First-principles data

Within DFT (r2SCAN), ZnCN₂ (space group I4̄2d) (remark: signs depend on the cell's orientation) is found to have an e14 of -0.14 C/m² and an e36 of -0.33 C/m².
Within DFT (r2SCAN), Ag2ZnSiS4 (space group Pmn21) (remark: signs depend on the cell's orientation) is found to have an e15 of -0.14 C/m², an e24 of -0.22 C/m², an e31 of -0.10 C/m², an e32 of -0.21 C/m² and an e33 of 0.33 C/m².
Within DFT (r2SCAN), 15R-ZnS (remark: signs depend on the cell's orientation) is found to have an e15 of -0.10 C/m², an e22 of 0.02 C/m², an e31 of -0.13 C/m² and an e33 of 0.17 C/m².
VCu₂AgSe₄ (space group P4̄2m) was studied in DFT (r2SCAN) (remark: signs depend on the cell's orientation), where its e14 equals -0.10 C/m² and its e36 equals -0.13 C/m².
Within DFT (r2SCAN), BiK₃O₃ (space group I4̄3m) (remark: signs depend on the cell's orientation) is found to have an e14 of -0.01 C/m².
Within DFT (r2SCAN), TbBS3 (space group Pna21) (remark: signs depend on the cell's orientation) is found to have an e15 of -0.31 C/m², an e24 of -0.14 C/m², an e31 of -0.16 C/m², an e32 of -0.20 C/m² and an e33 of -0.11 C/m².
Be₂Si₂As₃P (space group C2) was studied in DFT (r2SCAN) (remark: signs depend on the cell's orientation), where its e34 equals 0.12 C/m² and its e36 equals 0.11 C/m².
Within r2SCAN+U and HSE06, Fe₂Mg₃O₇ (space group Cmc2₁) (remark: signs depend on the cell's orientation) is found to have an e15 of 0.56 C/m², an e24 of 0.94 C/m², an e31 of -0.43 C/m², an e32 of 0.19 C/m² and an e33 of 1.40 C/m².